Calculated properties

According to rev-vdW-DF2, Cs2PbSnBr2Cl4 in I4/mmm has a conventional cell volume (20 atoms) of 762.7 Å³.